La2NBi (P4/nmm) by PBEsol → volume of the conventional unit cell (8 atoms) 214.0 Å³
CdCsCO<sub>3</sub>F (P-6m2) by PBEsol → unit cell volume 109.0 Å³, number of atoms in the cell 7, volume per atom 15.57 Å³
nickeline (nickel arsenide) (P6<sub>3</sub>/mmc) by PBE → volume of the conventional unit cell (Z = 2) 58.13 Å³
InNaO (P4/mmm) by MACE-MPA-0 (machine-learned potential) → unit cell volume (3 atoms) 50.21 Å³